Simulation summary

Crystal, Symmetry, Case, Functional, Result
orthorhombic Lu3GeSe2, Immm, in the Sc3GeSe2 lattice, DFT (PBEsol), lowest optical phonon at the zone centre (negative if imaginary) 72.17 cm⁻¹
tetragonal TiGeO4, I41/amd, -, r2SCAN meta-GGA, density 4.88 g/cm³; energy above competing phases 162 meV/atom; cohesive energy 5.73 eV/atom
monoclinic C10H16Cl3N5Os, C2/c, 189Os nuclear gamma resonance (NGR) spectrum, r²SCAN+rVV10, isomer shift against a source of ¹⁸⁹Ir (Os) -0.70 mm/s
C10H10N4, P-1, -, r²SCAN+rVV10, formation energy 0.0 eV/atom
triclinic C20H25NO5, P1, -, r²SCAN+rVV10, elastic constant (C44) 7.3 GPa; elastic constant (C55) 3.2 GPa; elastic constant (C66) 5.0 GPa; elastic constant (C14) -0.4 GPa; elastic constant (C15) -0.3 GPa; elastic constant (C16) -0.2 GPa
tetragonal LiNiGaF6, P42nm, -, r²SCAN+U, "electrons per atom (filled shells, Ni 3d) 8.1; band centre from the valence band top (filled shells, Ni 3d) -1.33 eV; electrons per atom (filled shells, Ga 4s) 0.4; band centre from the valence band top (filled shells, Ga 4s) -6.16 eV; electrons per atom (filled shells, Ga 4p) 0.5; band centre from the valence band top (filled shells, Ga 4p) -4.18 eV"
orthorhombic CaInAlS4, Cmcm, 600 K, r2SCAN meta-GGA, frequency below which heat is carried (50%) 46 cm-1; frequency below which heat is carried (90%) 147 cm-1
tetragonal ScVIr2Sb2, I-42d, -, r2SCAN meta-GGA, shear modulus 68 GPa; Young's modulus 179 GPa